Crystal & Space group & System & Method & Remark & Result & experiment \\
\hline
apatite-type Ba$_{2}$La$_{3}$Si$_{3}$O$_{12}$F & - & absolute temperature 600 K & r2SCAN & - & lattice thermal conductivity (a) 1.6 W/(m K); lattice thermal conductivity (b) 1.6 W/(m K); lattice thermal conductivity (c) 1.5 W/(m K) & - \\
gadolinium copper oxide & #64 & - & r2SCAN & - & energy above hull 0.0 meV/atom; cohesive energy 6.21 eV/atom; density 8.14 g/cm³ & - \\
HfTi$_{2}$Ru & #71 & - & r2SCAN & - & mean interband ε2 from 800 to 2500 nm 31 & - \\
Ti$_{3}$TaAl$_{2}$C$_{2}$ & #164 & - & PET-MAD-S 1.6 (machine-learned potential) & - & shear modulus (Hill average) 112.2 GPa; Young's modulus (Hill average) 266.9 GPa; elastic constant C11 291.9 GPa; elastic constant C12 61.76 GPa; elastic constant C13 81.10 GPa; elastic constant C33 257.6 GPa & - \\
GeBi$_{2}$Te$_{4}$/Cu$_{2}$WS$_{4}$ van der Waals heterostructure & - & - & r2SCAN+rVV10 & - & binding energy 13.20 meV/Å²; spacing 3.333 Å & - \\
LaYO4 & Cm & - & PET-OMat-S+D3(BJ) (machine-learned potential) & - & lowest optical phonon at the zone centre (negative if imaginary) 114.2 cm⁻¹; mean lattice thermal conductivity at 300 K 7.234 W/(m K); mean lattice thermal conductivity at 300 K with a single isotope of each element 7.237 W/(m K) & - \\
BaZrN2 & P4/nmm & - & HSE06 & - & magnetic moment 0.00 μB per atom & - \\
Am2SnS5 & Pbam & - & r2SCAN & - & volume 21.4 Å³ per atom & - \\
Sc$_{3}$Ir$_{7}$B$_{2}$ & #65 & - & r2SCAN & - & volume 14.4 Å³ per atom & - \\
BaPt$_{2}$GeBi & #11 & - & r2SCAN & - & mean Bader charge (Ba) 1.33 e; mean Bader charge (Pt) -0.94 e; mean Bader charge (Ge) 0.38 e; mean Bader charge (Bi) 0.18 e & - \\
Sn$_{2}$SeI$_{2}$ & #166 & - & r2SCAN+rVV10 & - & volume 34.6 Å³ per atom & - \\
SrCaLa$_{2}$Ir & #123 & - & r2SCAN & - & interband ε2 (0.5 eV) 40; interband ε2 (0.75 eV) 29; interband ε2 (1 eV) 25; interband ε2 (1.25 eV) 24; interband ε2 (1.5 eV) 18; interband ε2 (2 eV) 16 & - \\
C8H4O6U & C2/c & - & r2SCAN+rVV10 & - & shear modulus 10.2 GPa; Young's modulus 27.3 GPa; Poisson ratio 0.34; density 3.34 g/cm³; hydrostatic bulk modulus 22.3 GPa; universal anisotropy index 4.4 & - \\
Ru(0001) on Ta$_{2}$C(0001) & - & - & r2SCAN+rVV10 & - & work of separation 6.15 J/m²; shortest distance across 2.52 Å; contact potential 0.105 eV & - \\
In$_{4}$Al$_{3}$P$_{2}$As$_{5}$ & #160 & - & HSE06 & - & calculated smallest direct gap 1.252 eV & - \\
Ba$_{6}$Ga$_{2}$O & #14 & - & r2SCAN & - & mean Bader charge (Ba) 0.99 e; mean Bader charge (Ga) -2.06 e; mean Bader charge (O) -1.49 e & - \\
ScZn$_{2}$(10-10) slab & #194 & d$_{slab}$ = 13.5 Å & PBEsol & - & surface energy 1.42 J/m² & - \\
CaGeBr4 & C2/m & - & r2SCAN+SOC & - & r2SCAN gap with the coupling 2.85 eV & - \\
Ag8Se2S & Cm & - & HSE06 & - & calculated least direct gap 0.67 eV; calculated band gap with spin-orbit coupling 0.45 eV & - \\
Y2ScN3 & P-3m1 & - & r2SCAN shifted to the HSE06 gap & - & calculated onset above band gap 0.65 eV; onset of direct absorption at 10 per μm 1.78 eV; direct absorption at 589 nm 18 per μm; efficiency of an ideal solar cell 0.5 μm thick by direct absorption 15.1 % & - \\
amorphous La2Hf2O7 & - & electrons trapped by the film itself, mean over sites & HSE06 & this method failed its lab check; a learned potential made the glass & transition level above valence band (0/-1) 4.60 eV; transition level below conduction band (0/-1) 0.73 eV; transition level above valence band (-1/-2) 4.76 eV; transition level below conduction band (-1/-2) 0.57 eV; transition level above valence band (0/-2) 4.68 eV; transition level below conduction band (0/-2) 0.65 eV & - \\
Pm-3m NiAl(110) on P63/mmc MgMoN2(10-12) & - & - & r2SCAN+rVV10 & - & shortest distance across 1.94 Å; interface dipole 0.471 eV & - \\
La$_{2}$CoSn$_{4}$ & #38 & - & r2SCAN & - & shear modulus 36 GPa; Young's modulus 90 GPa & - \\
RbNa$_{2}$PO$_{4}$ & #121 & - & r2SCAN & - & nearest neighbours (P–O) 1.55 Å; nearest neighbours (Na–O) 2.32 Å; nearest neighbours (Rb–O) 2.86 Å & - \\
ScNb$_{2}$Pt$_{9}$ & #123 & - & r2SCAN & - & quadrupole coupling size (Nb) 13.2 MHz; highest NQR line (Nb) 2.20 MHz & - \\
Ti$_{2}$Rh$_{5}$Si & #55 & - & r2SCAN & - & formation energy -0.94 eV per atom & - \\
Heusler Pd$_{2}$HfAl(111) slab & - & terminated by a half-occupied layer of Al over Pd & r2SCAN & - & tensile surface stress averaged over directions 1.6 N/m & - \\
Ag2CdGeS4 & Pmn21 & S vacancy, site 4b at 0.23 0.83 0.88, in the growth that favours it most & r2SCAN with HSE06 band edges & further charges may be stable & formation energy with Fermi level at valence band top (charge +2) 0.48 eV; formation energy with Fermi level at valence band top (charge +1) 1.21 eV; formation energy with Fermi level at valence band top (charge 0) 1.59 eV & - \\
CsIF$_{8}$ & #129 & - & r2SCAN & - & energy above hull 0.0 meV/atom; cohesive energy 2.71 eV/atom; density 4.29 g/cm³; formation energy with spin-orbit coupling -1.799 eV/atom & - \\
WRu$_{4}$NiAl$_{2}$ & #166 & (10-10) plane strained biaxially by +1.2% & HSEsol & - & density of states within about 0.2 eV of the Fermi level 0.465 states/eV per atom & - \\
film of monoclinic Al$_{2}$O$_{3}$(100) on Ge(110), lattice match 2 & - & - & r2SCAN+rVV10 with HSE06 band edges & - & valence offset (film less substrate) -2.86 eV; conduction offset (film less substrate) 3.10 eV & the interface of Ge with Al2O3: conduction band offset 2.1 eV (Al2O3's edge is the higher, film, oxide grown by ALD, internal photoemission) \\
C$_{10}$H$_{10}$AgF$_{6}$N$_{4}$PS & #18 & - & r2SCAN+rVV10 shifted to the HSE06 gap & - & refractive index at long wavelengths 1.72; electronic permittivity 2.95; refractive index at 589 nm 1.75; birefringence at long wavelengths 0.078; birefringence at 589 nm 0.081; Abbe number 26 & - \\